Simulation summary

r2SCAN+U predicts that IrCoCuO₆ [P31c, trigonal] has a unit cell volume (18 atoms) of 176.4 Å³.

PET-OMAD-S (machine-learned potential) gives Na2MgCdAs2 [P-4m2] a unit cell volume of 137.3 Å³ and a number of formula units Z of 1.

r2SCAN gives Ga₄B₂PSb₅ [P3m1, trigonal] a unit cell volume (12 atoms) of 284.3 Å³.

PBEsol gives Al₅CuTi₂ [P4/mmm, tetragonal] a unit cell volume (8 atoms) of 118.6 Å³ and a volume per atom of 14.83 Å³.

r2SCAN+rVV10 predicts that Ca2MgS3 [P-3m1] has a unit cell volume of 125.8 Å³, a number of formula units Z of 1 and a volume per atom of 20.96 Å³.

LAK gives NbNi2Sn [Fm-3m] a unit cell volume of 244.9 Å³ and a number of atoms in the cell of 16.

r2SCAN0 gives Ga₄Mn [Im3̄m, cubic] a unit cell volume of 181.0 Å³ and a number of formula units Z of 2.

r2SCAN predicts that AgMn2GaSe4 [I-42m] (remark: not the ground state) has a unit cell volume of 403.0 Å³, a number of formula units Z of 2 and a volume per atom of 25.19 Å³.